First-principles data

Calculations on La3Ge6N11 (P4bm) with DFT-r2SCAN yield a rms displacement at 298 K (La, c) of 0.087 Å, a rms displacement at 298 K (La, perpendicular to c) of 0.069 Å, a rms displacement at 298 K (Ge, c) of 0.058 Å, a rms displacement at 298 K (Ge, perpendicular to c) of 0.060 Å, a rms displacement at 298 K (N, c) of 0.078 Å and a rms displacement at 298 K (N, perpendicular to c) of 0.089 Å.
With r2SCAN+U, we obtain for Na3TiCl6 (P21/c) a rms displacement at 298 K (Cl, a) of 0.158 Å, a rms displacement at 298 K (Cl, b) of 0.151 Å and a rms displacement at 298 K (Cl, c) of 0.162 Å.
With DFT-r2SCAN, we obtain for Y2Cu2O2SeS (P4mm) a rms displacement at 298 K (Se, c) of 0.090 Å, a rms displacement at 298 K (Se, perpendicular to c) of 0.095 Å, a rms displacement at 298 K (S, c) of 0.090 Å and a rms displacement at 298 K (S, perpendicular to c) of 0.100 Å.
With DFT-r2SCAN, we obtain for TlAgS (Pnma) a rms displacement at 298 K (S, a) of 0.198 Å, a rms displacement at 298 K (S, b) of 0.130 Å and a rms displacement at 298 K (S, c) of 0.147 Å.
With DFT-r2SCAN, we obtain for Cd2SiO4 (Fddd) a rms displacement at 298 K (Cd, a) of 0.088 Å, a rms displacement at 298 K (Cd, b) of 0.096 Å, a rms displacement at 298 K (Cd, c) of 0.075 Å, a rms displacement at 298 K (Si, a) of 0.069 Å, a rms displacement at 298 K (Si, b) of 0.073 Å and a rms displacement at 298 K (Si, c) of 0.071 Å.
With DFT-r2SCAN, we obtain for TiSn3O8 (Immm) a rms displacement at 298 K (O, a) of 0.064 Å, a rms displacement at 298 K (O, b) of 0.076 Å and a rms displacement at 298 K (O, c) of 0.078 Å.
Calculations on NaInSi2O6 pyroxene with DFT-r2SCAN yield a rms displacement at 298 K (Na, a) of 0.171 Å, a rms displacement at 298 K (Na, b) of 0.112 Å, a rms displacement at 298 K (Na, c) of 0.124 Å, a rms displacement at 298 K (In, a) of 0.067 Å, a rms displacement at 298 K (In, b) of 0.069 Å and a rms displacement at 298 K (In, c) of 0.065 Å.
With DFT-r2SCAN, we obtain for La2AgS4 (P21/c) a rms displacement at 298 K (S, a) of 0.103 Å, a rms displacement at 298 K (S, b) of 0.107 Å and a rms displacement at 298 K (S, c) of 0.111 Å.
With DFT-r2SCAN, we obtain for YOF (yttrium oxyfluoride) (Pnma) a rms displacement at 298 K (F, a) of 0.087 Å, a rms displacement at 298 K (F, b) of 0.083 Å and a rms displacement at 298 K (F, c) of 0.084 Å.
Calculations on Ba4Fe2WMoO12 (C2) with r2SCAN+U yield a rms displacement at 298 K (Ba, a) of 0.080 Å, a rms displacement at 298 K (Ba, b) of 0.080 Å, a rms displacement at 298 K (Ba, c) of 0.080 Å, a rms displacement at 298 K (Fe, a) of 0.073 Å, a rms displacement at 298 K (Fe, b) of 0.070 Å and a rms displacement at 298 K (Fe, c) of 0.073 Å.
With DFT-r2SCAN, we obtain for NiIr2 (Immm) a rms displacement at 298 K (Ni, a) of 0.071 Å, a rms displacement at 298 K (Ni, b) of 0.059 Å, a rms displacement at 298 K (Ni, c) of 0.060 Å, a rms displacement at 298 K (Ir, a) of 0.050 Å, a rms displacement at 298 K (Ir, b) of 0.051 Å and a rms displacement at 298 K (Ir, c) of 0.050 Å.
Calculations on Zn3Sn2O7 (Cmc21) with DFT-r2SCAN yield a rms displacement at 298 K (O, a) of 0.089 Å, a rms displacement at 298 K (O, b) of 0.079 Å and a rms displacement at 298 K (O, c) of 0.081 Å.